WMoIrCu (Pmm2) | PBEsol | computed band gap 0.00 eV
WNbCSi (P3m1) | PBEsol | computed band gap 0.00 eV
LiAlSiS4 (I222) | HSEsol | computed band gap 4.60 eV
ZrS2 (Pca21), (100) surface, 12.8 Å film | HSE06 | computed band gap 2.01 eV; vs lab value: bulk ZrS2 (1T, P-3m1): band gap 1.68 eV
orthorhombic Tl3SrInTe3 (Fmm2, orthorhombic) | HSE06 | computed band gap 0.28 eV
Ba$_2$EuNiTa$_2$O$_9$ (P$\bar{3}$m1) | r²SCANh | computed band gap 1.50 eV
Cs$_2$Ag$_2$ZrTe$_4$ (C222) | HSE06 | computed band gap 1.98 eV
LiCN (lithium cyanide) (P6$_3$mc) | r²SCAN | computed band gap 5.35 eV
Na$_2$Ti$_6$O$_{13}$ (sodium hexatitanate) (C2/m) | HSE06 | computed band gap 4.70 eV; vs lab value: band gap 3.5 eV (powder)
Fe$_3$CrO$_6$ (R$\bar{3}$) | HSE06 | computed band gap 2.94 eV
AgAlGeSe$_4$ (I$\bar{4}$) | HSE06 | computed band gap 2.46 eV; vs lab value: AgAlGeSe4 (phase not stated): band gap 2.02 eV
GaAl2Sb2As (Imm2) | HSE06@PBE | computed band gap 1.09 eV